crystal; space group; system; functional; result
γ-H4NBr; P4/nmm; +1.5% uniaxial strain along [100], other dimensions held; rVV10; "ΔE vs. the undeformed cell 0.228 meV atom⁻¹; applied uniaxial stress (σ > 0 for tension) 0.429 GPa"
FeCoP; Pnma; -; DFT-r2SCAN; "modulus of rigidity 107 GPa; E 270 GPa; Poisson's ratio σ 0.26; mass per unit volume 7.50 g/cc; K 183 GPa; Ranganathan–Ostoja-Starzewski anisotropy index 0.45"
rhombohedral NaTiGe(PO4)3; R-3; -; DFT-r2SCAN; "convex hull distance ΔE_hull 2 meV atom⁻¹; E_coh 5.49 eV atom⁻¹; mass per unit volume 3.30 g/cc"
Pd4Ag4Au; I4/mmm; -; DFT-r2SCAN; "modulus of rigidity 44.3 GPa; E 120 GPa; Poisson's ratio σ 0.36; mass per unit volume 12 g/cc; K 142 GPa; Ranganathan–Ostoja-Starzewski anisotropy index 1.1"
Mo2GaB; P63/mmc; -; DFT-PBEsol; "modulus of rigidity 105 GPa; E 269 GPa"
trigonal ZrPt4S7Se3; P3m1; +1.6% (0001) biaxial strain, out-of-plane dimension fixed; r2SCAN+rVV10; "average nearest-neighbor distance 2.470 angstrom; distance from sulfur to the closest atom in its first coordination shell 2.419 angstrom; distance from sulfur to the furthest atom in its first coordination sphere 2.560 angstrom"
monoclinic Pd4Ag3Au2; C2/m; -; DFT-r2SCAN; "free-carrier plasma frequency 5.17 eV; rms band velocity at the Fermi level 7.33 ×10⁵ m/s; ρ_0λ product 14.1 ×10⁻¹⁶ Ω m²; ħω_p,min 4.81 eV; Drude plasma energy (maximum over directions) 5.43 eV; product of bulk resistivity and mean free path (ρ_0λ) along the optimal axis 12.7 ×10⁻¹⁶ Ω m²"
carbon; -; interstitial Mg diffusion, diamond-cubic, 2+ charge state; DFT-HSE06; E_mig for diffusion in three dimensions 2.12 eV